First-principles data

Formula  Space group  Theory  Computed full band gap of the gapped spin channel [eV]
CsSr(CO$_{3}$)$_{2}$  C2/c  DFT (r2SCAN)  6.13
cubic RbLi4Ag3F12  Im-3  DFT (r2SCAN)  1.90